{"formula": "Ag3 Bi1 Te4", "sg": "C2/m, no. 12", "case": "(100)-oriented surface, AgBiTe2 termination above Te", "xc": "r2SCAN+rVV10", "work function Φ [eV]": 4.70}
{"formula": "Ba3 O9 Pa1 Pb2", "sg": "P-3m1, no. 164", "xc": "r2SCAN", "5p orbital population per Ba atom (occupied states)": 5.9, "Ba 5p-band center vs. EF (occupied states) [eV]": -13.55, "6s orbital population per Pb atom (occupied states)": 1.1, "Pb 6s-band center vs. EF (occupied states) [eV]": -7.92, "6p orbital population per Pb atom (occupied states)": 0.9, "Pb 6p-band center vs. EF (occupied states) [eV]": -5.20}